{"formula": "Co3Cu5", "sg": "P2/m", "xc": "SevenNet-l3i5 (machine-learned potential)", "unit cell volume (Z = 1) [Å³]": 91.44}
{"formula": "AgCu2Al2In2", "sg": "Amm2", "xc": "DFT (r2SCAN)", "unit cell volume [Å³]": 484.1, "number of formula units Z": 4}
{"formula": "tetragonal BaNi2As2", "sg": "I4/mmm", "xc": "DFT (r2SCAN)", "unit cell volume (Z = 2) [Å³]": 201.0}
{"formula": "CdZnS2", "sg": "P-4m2", "xc": "DFT (r2SCAN)", "unit cell volume [Å³]": 89.38, "number of formula units Z": 1, "volume per atom [Å³]": 22.35}
{"formula": "InSiSe3", "sg": "P-31m", "xc": "r2SCAN+rVV10", "unit cell volume (Z = 2) [Å³]": 249.8}
{"formula": "zinc-blende GaSb", "sg": "F-43m", "xc": "PET-MAD-S 1.6+D3(BJ) (machine-learned potential)", "unit cell volume [Å³]": 227.3, "number of formula units Z": 4}
{"formula": "CrGa", "sg": "P4/nmm", "xc": "SCAN+rVV10", "unit cell volume (Z = 2) [Å³]": 50.81, "volume per atom [Å³]": 12.70}
{"formula": "2H-SiC", "xc": "DFT-PBE", "unit cell volume (4 atoms) [Å³]": 42.00}
{"formula": "Fe2PtPd", "sg": "Cmmm", "xc": "DFT-PBEsol", "unit cell volume (Z = 2) [Å³]": 106.2, "volume per atom [Å³]": 13.28}
{"formula": "Ba6NiAgAu2", "sg": "R3", "xc": "DFT (r2SCAN)", "unit cell volume (hexagonal axes, Z = 3) [Å³]": 1286}
{"formula": "SrO4", "sg": "P2/m", "xc": "DFT (LDA)", "unit cell volume [Å³]": 68.80, "number of formula units Z": 1, "volume per atom [Å³]": 13.76}
{"formula": "NiFe", "sg": "Fd-3m", "xc": "EAM (force field)", "unit cell volume (Z = 16) [Å³]": 337.6}
{"formula": "SnS", "sg": "I4/mmm", "xc": "mBEEF", "unit cell volume [Å³]": 218.4, "number of formula units Z": 4}
{"formula": "B2 IrAl", "sg": "Pm-3m", "xc": "DFT (r2SCAN)", "unit cell volume (Z = 1) [Å³]": 26.76, "volume per atom [Å³]": 13.38}
{"formula": "Ti2Au2Cd9", "sg": "I4/mmm", "xc": "r2SCAN+rVV10", "unit cell volume [Å³]": 513.8, "number of formula units Z": 2}
{"formula": "XeF2", "sg": "I4/mmm", "xc": "r2SCAN+D4", "unit cell volume [Å³]": 125.9, "number of atoms in the cell": 6, "volume per atom [Å³]": 20.98}
{"formula": "Ba2ZnCuAl6", "sg": "R-3m", "xc": "DFT (r2SCAN)", "unit cell volume (hexagonal axes) [Å³]": 696.2, "number of formula units Z": 3}
{"formula": "Sc3RuIr2Ga3", "sg": "P-62m", "xc": "PET-OMAD-S (machine-learned potential)", "unit cell volume (9 atoms) [Å³]": 144.7, "volume per atom [Å³]": 16.07}
{"formula": "AgCuMn2O4", "sg": "P63/mmc", "xc": "PBE+U", "unit cell volume [Å³]": 202.9, "number of atoms in the cell": 16}
{"formula": "CaMg2F6", "sg": "C2/m", "xc": "r2SCAN0", "unit cell volume (18 atoms) [Å³]": 231.5}
{"formula": "famatinite-type In0.75Ga0.25As", "xc": "DFT (r2SCAN)", "unit cell volume (16 atoms) [Å³]": 431.2, "volume per atom [Å³]": 26.95}
{"formula": "La3Rh2Ge3", "sg": "Cmcm", "xc": "DFT (r2SCAN)", "unit cell volume [Å³]": 736.0, "number of atoms in the cell": 32}
{"formula": "Cs2LiLaBi2", "sg": "P-4m2", "xc": "DFT (r2SCAN)", "unit cell volume (6 atoms) [Å³]": 262.3}
{"formula": "CdTiSO6", "sg": "P312", "xc": "PET-OMAD-S+D3(BJ) (machine-learned potential)", "unit cell volume (9 atoms) [Å³]": 95.02}
{"formula": "La2Cu2O5", "sg": "C2/c", "xc": "DFT (r2SCAN)", "unit cell volume [Å³]": 477.4, "number of atoms in the cell": 36}
{"formula": "MgAg4P2", "sg": "P42/mnm", "xc": "DFT (r2SCAN)", "unit cell volume [Å³]": 260.2, "number of formula units Z": 2, "volume per atom [Å³]": 18.59}
{"formula": "La2Co2GeSi", "sg": "P4mm", "xc": "DFT (r2SCAN)", "unit cell volume [Å³]": 122.9, "number of formula units Z": 1}
{"formula": "Nb5Al", "sg": "Cmmm", "xc": "SevenNet-l3i5 (machine-learned potential)", "unit cell volume [Å³]": 215.8, "number of formula units Z": 2}
{"formula": "Hf4ZnGeC2", "sg": "P-6m2", "xc": "DFT-PBEsol", "unit cell volume [Å³]": 126.0, "number of formula units Z": 1, "volume per atom [Å³]": 15.75}
{"formula": "MnP-type RuP", "xc": "r2SCAN+rVV10", "unit cell volume [Å³]": 107.0, "number of formula units Z": 4}
{"formula": "Mg6La4LiAg", "sg": "Fmm2", "xc": "hybrid DFT (HSE06)", "unit cell volume [Å³]": 1325, "number of atoms in the cell": 48}
{"formula": "Sc2B3C", "sg": "Imm2", "xc": "DFT-PBEsol", "unit cell volume (12 atoms) [Å³]": 110.9, "volume per atom [Å³]": 9.241}